Calculated properties

Ga2AlPAs2 (Cm)
functional: SevenNet-l3i5 (machine-learned potential)
unit cell volume (Z = 2): 271.4 Å³

In3AlN2As2 (C2)
functional: r2SCAN
unit cell volume (16 atoms): 311.7 Å³

C14H12CdN4OS2 (No. 15)
functional: r²SCAN+rVV10
unit cell volume: 1495 Å³
number of formula units Z: 4

Y2ScMgO (No. 123)
functional: r2SCAN
unit cell volume: 105.4 Å³
number of formula units Z: 1

In3GaS4 (No. 156)
functional: rev-vdW-DF2
unit cell volume: 202.7 Å³
number of formula units Z: 1

NaCa2NTe (P4/mmm)
functional: PBEsol
unit cell volume (5 atoms): 108.1 Å³

Co2GaAl4 (No. 12)
functional: r2SCAN
unit cell volume (Z = 2): 195.3 Å³

Mo4TaN4 (No. 87)
functional: PET-OMat-S (machine-learned potential)
unit cell volume (18 atoms): 196.5 Å³

TiNb4S8 (No. 194)
functional: r2SCAN
unit cell volume: 476.1 Å³
number of atoms in the cell: 26

RaPbSO6 (P312)
functional: r2SCAN
unit cell volume (9 atoms): 137.2 Å³

Ta2NbAu6Ga3 (No. 65)
functional: MACE-MPA-0 (machine-learned potential)
unit cell volume (Z = 2): 412.1 Å³

CdHg3S3Se (No. 38)
functional: Stillinger-Weber (force field)
unit cell volume: 411.8 Å³
number of formula units Z: 2
volume per atom: 25.74 Å³